Computed values

[r2SCAN with HSE06 band edges] Ba₂ScO₃F [I4mm], Hᵢ: charge-state transition level (+/-) referenced to the VBM = 2.90 eV, charge-state transition level (+/-) under the CBM = 2.14 eV
[HSE06 hybrid DFT] YAuS₂ [R3̄m], Yᵢ: charge-state transition level (3+/+) referenced to the VBM = 0.97 eV, charge-state transition level (3+/+) under the CBM = 1.79 eV
[HSE06 hybrid DFT] brannerite-type zinc metavanadate, native vanadium interstitial (remark: further charges may be stable): charge-state transition level (5+/4+) referenced to the VBM = 1.47 eV, charge-state transition level (5+/4+) under the CBM = 2.35 eV, charge-state transition level (4+/3+) referenced to the VBM = 1.67 eV, charge-state transition level (4+/3+) under the CBM = 2.14 eV, charge-state transition level (3+/2+) referenced to the VBM = 1.76 eV, charge-state transition level (3+/2+) under the CBM = 2.06 eV
[r2SCAN with HSE06 band edges] Ag2Ga2SeS3 [C2], V on Ga's site: charge-state transition level (2+/+) referenced to the VBM = 0.04 eV, charge-state transition level (2+/+) under the CBM = 1.99 eV, charge-state transition level (+/0) referenced to the VBM = 0.68 eV, charge-state transition level (+/0) under the CBM = 1.35 eV
[DD-RSH-CAM] monoclinic strontium aluminate, Oᵢ: charge-state transition level (+/0) referenced to the VBM = 2.09 eV, charge-state transition level (+/0) under the CBM = 6.20 eV, charge-state transition level (0/-) referenced to the VBM = 4.42 eV, charge-state transition level (0/-) under the CBM = 3.88 eV, charge-state transition level (-/2-) referenced to the VBM = 4.75 eV, charge-state transition level (-/2-) under the CBM = 3.54 eV
[DD-RSH-CAM] cadmium germanium phosphide chalcopyrite, P_Cd: charge-state transition level (2+/+) referenced to the VBM = 0.19 eV, charge-state transition level (2+/+) under the CBM = 1.52 eV, charge-state transition level (+/0) referenced to the VBM = 0.95 eV, charge-state transition level (+/0) under the CBM = 0.75 eV, charge-state transition level (0/-) referenced to the VBM = 1.16 eV, charge-state transition level (0/-) under the CBM = 0.54 eV
[HSE06 hybrid DFT] MoTeO₆ [R3̄], Oᵢ: charge-state transition level (+/0) referenced to the VBM = 2.20 eV, charge-state transition level (+/0) under the CBM = 0.67 eV
[r2SCAN with HSE06 band edges] geikielite (magnesium titanate) [R3̄], Nb_Ti: charge-state transition level (+/0) referenced to the VBM = 4.36 eV, charge-state transition level (0/-) referenced to the VBM = 4.83 eV
[HSE06 hybrid DFT] 1T-tin diselenide [P3̄m1], Vac_Se (remark: further charges may be stable): charge-state transition level (2+/0) referenced to the VBM = 0.89 eV, charge-state transition level (2+/0) under the CBM = 0.41 eV
[HSE06 hybrid DFT] periclase (magnesium oxide), Tm_Mg (remark: further charges may be stable; 4f levels left out): charge-state transition level (+/0) referenced to the VBM = 6.49 eV, charge-state transition level (+/0) under the CBM = 0.05 eV
[r2SCAN with HSE06 band edges] hexagonal rubidium magnesium fluoride [P6₃/mmc], Hᵢ: charge-state transition level (+/-) referenced to the VBM = 6.71 eV, charge-state transition level (+/-) under the CBM = 2.59 eV
[HSE06 hybrid DFT] fergusonite terbium tantalate, Ta_Tb (remark: 4f levels left out): charge-state transition level (2+/+) referenced to the VBM = 3.86 eV, charge-state transition level (2+/+) under the CBM = 1.85 eV, charge-state transition level (+/0) referenced to the VBM = 4.95 eV, charge-state transition level (+/0) under the CBM = 0.76 eV, charge-state transition level (0/-) referenced to the VBM = 5.24 eV, charge-state transition level (0/-) under the CBM = 0.47 eV